| Crystal | Symmetry | Case | Functional | Remark | Result |
|---|---|---|---|---|---|
| monoclinic ZrO2 | P21/c | Ge on Zr's site next to La on Zr's site | PBE0 | - | (0/-1) defect level above the top of the valence band 1.51 eV; (-1/-3) defect level above the top of the valence band 4.46 eV |
| Zn<sub>5</sub>Se<sub>4</sub>S | R3m | Se-site vacancy, site 3a: 0 0 0.95 | HSE06 | further charges may be stable | (+2/0) defect level above the top of the valence band 1.30 eV; (+2/0) defect level below the bottom of the conduction band 1.15 eV; (0/-2) defect level above the top of the valence band 2.40 eV; (0/-2) defect level below the bottom of the conduction band 0.05 eV |
| Hf<sub>3</sub>GeO<sub>8</sub> | I-42m | Hf-site vacancy, site 2a: 0 0 0 | r2SCAN with HSE06 band edges | further charges may be stable | (+2/-3) defect level above the top of the valence band 1.42 eV; (+2/-3) defect level below the bottom of the conduction band 4.96 eV; (-3/-4) defect level above the top of the valence band 1.54 eV; (-3/-4) defect level below the bottom of the conduction band 4.85 eV |
| InAsS<sub>3</sub> | Cmc2<sub>1</sub> | Gd incorporated on the In sublattice | r2SCAN+rVV10 with HSE06 band edges | 4f levels left out | (0/-2) defect level above the top of the valence band 1.42 eV; (0/-2) defect level below the bottom of the conduction band 0.08 eV |
| Ba3Bi2(PO4)4 | C2/c | Cl on O's site, site 8f at 0.07 0.09 0.05 | HSE06 | - | (+1/-1) defect level above the top of the valence band 4.09 eV; (+1/-1) defect level below the bottom of the conduction band 1.44 eV |
| ZnInGaO4 | R3m | Bi on In's site | HSE06 | further charges may be stable | (+2/+1) defect level above the top of the valence band 1.46 eV; (+2/+1) defect level below the bottom of the conduction band 1.57 eV; (+1/0) defect level above the top of the valence band 1.53 eV; (+1/0) defect level below the bottom of the conduction band 1.50 eV |
| a-SiO<sub>2</sub> | - | interstitial Ag atom, site average | HSE06 | this method failed its lab check; a learned potential made the glass; HSE06 spreads holes too much in silica | (+1/0) defect level above the top of the valence band 4.92 eV; (+1/0) defect level below the bottom of the conduction band 2.57 eV; (0/-1) defect level above the top of the valence band 6.39 eV; (0/-1) defect level below the bottom of the conduction band 1.11 eV |
| MgO (magnesium oxide) | Fm-3m | F incorporated on the O sublattice neighboring a Mg-site vacancy | PBE0 | - | (+2/+1) defect level above the top of the valence band 0.38 eV; (+1/0) defect level above the top of the valence band 0.66 eV; (0/-1) defect level above the top of the valence band 1.13 eV |
| wurtzite beryllium telluride | P6<sub>3</sub>mc | interstitial Be | DD-RSH-CAM | - | (-1/-2) defect level above the top of the valence band 2.76 eV; (-1/-2) defect level below the bottom of the conduction band 0.39 eV; (-2/-3) defect level above the top of the valence band 3.09 eV; (-2/-3) defect level below the bottom of the conduction band 0.06 eV |
| zincblende gallium arsenide | - | Te incorporated on the As sublattice neighboring a Ga-site vacancy | HSE06 | - | (0/-1) defect level above the top of the valence band 0.24 eV; (0/-1) defect level below the bottom of the conduction band 1.11 eV; (-1/-2) defect level above the top of the valence band 0.46 eV; (-1/-2) defect level below the bottom of the conduction band 0.88 eV |
| CaSnO<sub>3</sub> (calcium stannate) | Pnma | Er incorporated on the Ca sublattice | HSE06 | further charges may be stable; 4f levels left out | (+1/0) defect level above the top of the valence band 4.16 eV; (+1/0) defect level below the bottom of the conduction band 0.02 eV |
| SrLaSbTe | R3m | Sb-on-Te antisite | HSE06 | - | (0/-1) defect level above the top of the valence band 0.03 eV; (0/-1) defect level below the bottom of the conduction band 0.89 eV |